DFT results

When Co4IrPtNi2Al8 in No. 42 is calculated with DFT-PBEsol, the total magnetic moment per atom is 0.07 μB/atom.

We ran r2SCAN+U on Na5UO5 in No. 12 and found that its total magnetic moment per atom is 0.00 μB/atom.

We ran DFT-r2SCAN on CaCoZnGa2 in No. 123 and found that its total magnetic moment per atom is 0.22 μB/atom.

We ran r2SCAN+rVV10 on C12H32CuLi2O18 in No. 1 and found that its total magnetic moment per atom is 0.02 μB/atom.

When Pu2F5 in No. 72 is calculated with r2SCAN+U, the total magnetic moment per atom is 0.00 μB/atom.

When SrCaLa2CoTe2O12 in No. 146 is calculated with DFT-PBEsol, the total magnetic moment per atom is 0.16 μB/atom.

We ran DFT-r2SCAN on Ti3Cr3SnGeSi in No. 174 and found that its total magnetic moment per atom is 0.56 μB/atom.

We ran r2SCAN+rVV10 on tetragonal cadmium diphosphide and found that its total magnetic moment per atom is 0.00 μB/atom.

When Ba3Mg2 in P4/mmm is calculated with DFT-r2SCAN, the total magnetic moment per atom is 0.03 μB/atom.

When Co4Pt3Mn2 in No. 12 is calculated with DFT-HSE06, the total magnetic moment per atom is 1.86 μB/atom.

When double perovskite La2NiTiO6 is calculated with r2SCAN+U, the total magnetic moment per atom is 0.00 μB/atom.

When D019 Fe3Ga in No. 194 is calculated with DFT (LDA), the total magnetic moment per atom is 1.48 μB/atom.

When FePtNiCu in No. 119 is calculated with r2SCAN+rVV10, the total magnetic moment per atom is 1.04 μB/atom.

When Cr2AlN in No. 194 is calculated with DFT-r2SCAN, the total magnetic moment per atom is 1.13 μB/atom.

When Nb2SiS10 in No. 18 is calculated with r2SCAN+rVV10, the total magnetic moment per atom is 0.00 μB/atom.

We ran DFT-r2SCAN on Fe6CoPd12 in No. 148 and found that its total magnetic moment per atom is 1.33 μB/atom.

When Mn3CdO4 in No. 166 is calculated with DFT-HSE06, the total magnetic moment per atom is 0.00 μB/atom.

When Y2MnNi3As4 in No. 115 is calculated with DFT-r2SCAN, the total magnetic moment per atom is 0.00 μB/atom.

We ran DFT-r2SCAN on EuRh3B in Pm-3m and found that its total magnetic moment per atom is 1.11 μB/atom.

When Y2Co17 in R-3m is calculated with DFT-r2SCAN, the total magnetic moment per atom is 1.51 μB/atom. Experimentally, Y2Co17 (R-3m) has a saturation moment per atom of 1.42 μB (Th2Zn17 type).

We ran r2SCAN+rVV10 on Bi4MgTe7 in No. 164 and found that its total magnetic moment per atom is 0.00 μB/atom.

We ran r2SCAN+rVV10 on Na4La3CeSe8 in No. 166 and found that its total magnetic moment per atom is 0.06 μB/atom.

When BaSrCoWO6 in No. 160 is calculated with r2SCAN+U, the total magnetic moment per atom is 0.00 μB/atom.

We ran r2SCAN+U on Fe13O15 in P-1 and found that its total magnetic moment per atom is 0.00 μB/atom.

When lithium hexafluoromolybdate(IV) in No. 149 is calculated with OFR2, the total magnetic moment per atom is 0.22 μB/atom.

We ran r2SCAN+U+rVV10 on Cs2KCoCl6 in No. 71 and found that its total magnetic moment per atom is 0.00 μB/atom.

We ran HSE06+D3 on CsBrF6 in R-3 and found that its total magnetic moment per atom is 0.00 μB/atom.

When VTlH in P21/m is calculated with DFT-r2SCAN, the total magnetic moment per atom is 0.00 μB/atom.

We ran DFT-r2SCAN on ScGaO3 in No. 161 and found that its total magnetic moment per atom is 0.00 μB/atom.

When Gd2(CO3)3 in No. 199 is calculated with DFT-r2SCAN, the total magnetic moment per atom is 1.00 μB/atom.

When Cs4GeO3(NH2)2 in No. 14 is calculated with DFT-r2SCAN, the total magnetic moment per atom is 0.00 μB/atom.

When Y2MgRhO6 in P21/c is calculated with DFT-r2SCAN, the total magnetic moment per atom is 0.00 μB/atom.